DFT results

Na$_{2}$LiBe$_{2}$F$_{7}$ (space group P$\bar{4}$2$_{1}$m); HSE06; calculated electronic band gap 9.44 eV